formula & space group & theory & mean interatomic distance between tungsten and its 6 nearest neighbouring atoms [Å] \\
\hline
FeWMnB2 & Cmmm, No. 65 & PBEsol & 2.309 \\